Computed values

nickel ruthenium phosphide (NiRuP) in P-62m | r²SCAN | volume of the unit cell 110.9 Å³ | number of atoms in the cell 9
NaAlP2 in P212121 | HSE | unit cell volume 362.7 Å³ | number of atoms in the cell 16
zirconium selenide (ZrSe<sub>3</sub>) in P2<sub>1</sub>/m | SCAN | unit cell volume 197.6 Å³ | number of atoms in the cell 8
CrTiN2 in Imm2 | GGA-PBE | unit-cell volume (8 atoms) 70.80 Å³
LuSi<sub>2</sub>TaO<sub>8</sub> in I-4m2 | DFT-LDA | volume of the unit cell (24 atoms) 254.6 Å³
BaHCl in P4/nmm | GGA-PBEsol | cell volume V 133.2 Å³ | number of atoms in the cell 6 | volume per atom 22.20 Å³
copper technetium oxide (CuTcO<sub>4</sub>) in I-4 | r²SCAN+U | unit cell volume 242.8 Å³ | number of formula units Z 2
TiRuSi in Pnma | GGA-PBEsol | unit cell volume (Z = 4) 170.0 Å³
intermetallic V<sub>6</sub>Ni<sub>3</sub>Pt in Amm2 | r²SCAN | conventional cell volume 249.9 Å³ | number of formula units Z 2
fluorite-type BiO<sub>2</sub> | r²SCAN | unit-cell volume (12 atoms) 162.6 Å³ | volume per atom 13.55 Å³
bismuth scandium aluminum oxide (Bi<sub>2</sub>ScAlO<sub>6</sub>) in P4/mmm | PBEsol+U | unit-cell volume (Z = 1) 117.2 Å³
H₄Li₂Mn in Pbam | r²SCAN | unit cell volume (Z = 2) 120.1 Å³
intermetallic ScZr<sub>4</sub>TiPb<sub>4</sub> in P4/m | DFT-LDA | volume of the unit cell 225.2 Å³ | number of atoms in the cell 10 | volume per atom 22.52 Å³
MnH2 in Fm-3m | r²SCAN | cell volume (12 atoms) 74.16 Å³
RbCoH3 in Pm-3m | r²SCAN | unit-cell volume 53.75 Å³ | number of atoms in the cell 5 | volume per atom 10.75 Å³
Nb2N2SO in P-1 | GGA-PBEsol | unit cell volume 143.8 Å³ | number of formula units Z 2 | volume per atom 11.98 Å³